- Ba1 Ho2 O5 Pd1 (P4/mbm), (100) surface, Ho-terminated, with 2 O beneath, from the bulk band edges: hybrid DFT (HSE06) (remark: 4f levels left out) conduction band minimum below the vacuum level -0.1 eV
- Cr2O3 (chromia) (R-3c), (10-11) surface, O-terminated, with Cr, O and Cr beneath, from the bulk band edges: r2SCAN+U conduction band minimum below the vacuum level 3.3 eV; vs expt.: Cr2O3 (R-3c): surface electron affinity 3.93 eV
- Mg3CdS4 (P-43m), (110) surface, ending in Mg2S2 over MgCdS2, from the bulk band edges: hybrid DFT (HSE06) conduction band minimum below the vacuum level 3.3 eV
- AgCuGa2Se4 (I-4), (101) surface, ending in Se over Ga, from the bulk band edges: DFT (r2SCAN) conduction band minimum below the vacuum level 4.8 eV